{"compound": "Cd1 H6 Sr2", "space_group": "No. 164", "method": "SevenNet-0 (machine-learned potential)", "unit cell volume (9 atoms) [Å³]": 113.4}
{"compound": "Ge3 Ti5", "space_group": "No. 193", "method": "revPBE", "unit cell volume (Z = 2) [Å³]": 264.3, "volume per atom [Å³]": 16.52}